Calculated properties

compound & method & remark & change in threshold voltage [V] & thickness added by the inserted layer [Å] & relative energy per cation (crystalline oxide = 0) [eV] \\
\hline
amorphous SiO$_2$/predominantly crystalline HfO$_2$ with an oxide layer of neodymium at 3.6×10¹⁴ cations/cm² & DFT (r2SCAN) & a learned potential made the glass; this method failed its lab check & -0.300 & 1.383 & -0.453 \\
amorphous SiO$_2$/largely crystalline HfO$_2$ with a mixed oxide layer of 75% La and 25% Ac & DFT (r2SCAN) & a learned potential made the glass & -0.598 & 3.039 & -0.553 \\